DFT results

At the HSE06 level, ZrPtSn (P63mc) shows a theoretical band gap of 0.00 eV. According to GW (G₀W₀@PBEsol), C<sub>18</sub>Br<sub>6</sub> (Fdd2, no. 43) (pressurized to 4.5 GPa) has a theoretical minimum direct band gap of 2.050 eV. At the r2SCAN-L level, monoclinic B<sub>2</sub>S<sub>3</sub> shows a heat of formation of -0.50 eV per atom. As measured, it has a formation enthalpy of -252.3 kJ/mol (monoclinic, 298 K). According to rev-vdW-DF2, W2MoReSe8 (Imm2) (+3% biaxial strain in the (010) plane, other dimensions held) has a N(E) within ~0.4 eV of E<sub>F</sub> of 0.281 states/eV per atom, an elastic strain energy of 19.88 meV per atom and a mean in-plane normal stress in the tension-positive convention of 4.736 GPa. According to HSE06 with spin–orbit coupling, hole carriers in In<sub>2</sub>CdGeN<sub>4</sub> (I-42m, no. 121) has a highest power factor normalised by the relaxation time at 300 K of 38 ×10¹⁰ W/(m K² s), a highest power factor normalised by the relaxation time at 600 K of 70 ×10¹⁰ W/(m K² s) and a highest power factor normalised by the relaxation time at 900 K of 81 ×10¹⁰ W/(m K² s). According to r2SCAN with HSE06 band edges, Be on Ge's site in Be2Ge2AsP3 (C2) (in the growth that favours it most) (remark: further charges may be stable) has a formation energy ΔE<sub>f</sub> with the Fermi level at the center of the bandgap of 0.68 eV. According to r2SCAN+U, UGa<sub>2</sub>PbBr<sub>8</sub> (P2/m, no. 10) has an E<sub>hull</sub> of 114 meV per atom and a theoretical density of 4.58 g/cc. According to r2SCAN, LaPd2Cu3 (Cmmm) has a L* of 82, an a* of -1, a color parameter b* of 4 and a C*<sub>ab</sub> of 4. At the r2SCAN level, Sc12Fe6Sn (Im-3) shows an average partial charge on scandium by Bader partitioning of 1.20 e, an average partial charge on iron by Bader partitioning of -1.92 e and an average partial charge on tin by Bader partitioning of -2.54 e. According to r2SCAN+rVV10, AlKS<sub>4</sub> (P-1, no. 2) has a m<sub>e</sub>* at 26° from [1−10] of 0.99 mₑ, a m<sub>e</sub>* at 7° from [10−1] of 1.9 mₑ and a m<sub>e</sub>* at 23° from [011] of 7.0 mₑ. At the r2SCAN with HSE06 band edges level, V<sub>N</sub> in La<sub>3</sub>ONS<sub>2</sub> (C2/m, no. 12) (at the defect's most favorable μ limit) (remark: further charges may be stable) shows a formation energy ΔE<sub>f</sub> with the Fermi level at the center of the bandgap of -0.50 eV. At the r2SCAN+rVV10 level, a-AsTe (atomic ratio As:Te = 46:54) (remark: a learned potential made the glass; its conductivities tend to be high) shows a Cahill-Watson-Pohl minimum thermal conductivity at T = 300 K of 0.25 W/m-K, a Cahill-Pohl lower limit to the thermal conductivity at high T of 0.26 W/m-K, a longitudinal elastic wave speed of 2.22 km s⁻¹ and a shear sound velocity of 1.20 km s⁻¹. At the r2SCAN+rVV10 level, AgFr<sub>2</sub>As (Cmcm, no. 63) shows an energy offset between the first and second valence bands of 0.50 eV. At the Boltzmann equation in the hybrid HSE06 level, NbEuNaKO<sub>5</sub> (P4/nmm, no. 129) shows a coherence (tunnelling) conductivity normalised to total κ<sub>L</sub> at 300 K (HSE06 + BTE) of 13.90 % and a HSE06 average phonon linewidth-to-frequency ratio at 300 K of 4.6 %. At the r2SCAN with spin–orbit coupling level, hole carriers in half-Heusler PdErSb (remark: The undoped crystal's own electrons and holes change the coefficient by 10 μV/K or more up to 10¹⁸ per cm³ at 300 K, up to 10¹⁹ at 600 K and up to 10²⁰ at 900 K, and the second set's often at heavier doping and lower temperature too. Those values hang on the gap, and on giving electrons and holes the same relaxation time. In the DFT code and without spin-orbit coupling, HSE06 gives these bands a gap of 0.43 eV) shows a thermopower S with 1e+18 carriers/cm³ at 300 K of 305 μV/K, a thermopower S with 1e+19 carriers/cm³ at 300 K of 188 μV/K and a thermopower S with 1e+20 carriers/cm³ at 300 K of 66 μV/K. According to PBEsol, GeSiCSn(100) surface (Pmm2, no. 25) (5.4 Å slab) has a N(E) within ~0.2 eV of E<sub>F</sub> of 0.461 states/eV per atom. According to r2SCAN, ordered Al<sub>0.5</sub>Ga<sub>0.5</sub>Pt (I4/mmm, no. 139) has a N(E) within ~0.2 eV of E<sub>F</sub> of 0.350 states/eV per atom, a Fermi velocity averaged over the Fermi surface of 9.676 10⁵ m/s, an intraband plasma frequency ω<sub>p</sub> (isotropic average) of 8.072 eV, a bare in-plane plasma frequency ω<sub>p</sub>,ab of 8.074 eV, a c-axis unscreened plasma energy of 8.069 eV and a bulk resistivity × MFP, directional mean of 7.925 10⁻¹⁶ Ω m². At the r2SCAN level, Al<sub>2</sub>BaTeO<sub>6</sub> (C2/c, no. 15) shows a V<sub>zz</sub>(Ba) of -7.88 ×10²¹ V/m², an asymmetry parameter of the electric field gradient at Ba of 0.49, an unsigned quadrupole coupling constant (QCC) of Ba of 45.0 MHz, a max. NQR freq. (Ba) of 23.4 MHz, a V<sub>zz</sub>(Al) of 1.92 ×10²¹ V/m² and an asymmetry parameter of the electric field gradient at Al of 0.59. At the HSE06 with spin–orbit coupling level, hole carriers in Ag<sub>3</sub>ScAs<sub>2</sub>O<sub>8</sub> (C2/m, no. 12) (remark: The holes are so heavy that they may hop rather than move in bands, which the calculation assumes) shows a highest power factor normalised by the relaxation time at 300 K of 13 ×10¹⁰ W/(m K² s), a highest power factor normalised by the relaxation time at 600 K of 12 ×10¹⁰ W/(m K² s) and a highest power factor normalised by the relaxation time at 900 K of 10 ×10¹⁰ W/(m K² s). According to r2SCAN, the (010) surface of Bi3GaO6 (Cmc21) (ending in 2 O over O, from the bulk band edges) has a surface electron affinity χ of 3.25 eV. At the HSE06 level, Ge<sub>2</sub>ON<sub>2</sub> (P-1, no. 2) shows a theoretical band gap of 3.08 eV. At the r2SCAN level, ZrCuSiAs-type ZnLaAsO shows a cell volume per atom of 19.1 Å³ per atom. According to r2SCAN+rVV10, BaAuP (P63/mmc) has a V<sub>zz</sub>(Ba) of -5.18 ×10²¹ V/m², an asymmetry parameter of the electric field gradient at Ba of 0.00, an unsigned quadrupole coupling constant (QCC) of Ba of 29.6 MHz, a max. NQR freq. (Ba) of 14.8 MHz, a V<sub>zz</sub>(P) of -7.50 ×10²¹ V/m² and an asymmetry parameter of the electric field gradient at P of 0.00. At the r2SCAN+rVV10 level, Au<sub>3</sub>Ti<sub>2</sub>Mg (P4/mmm, no. 123) (remark: doubtful) shows a magnetic moment of 0.36 Bohr magnetons per atom.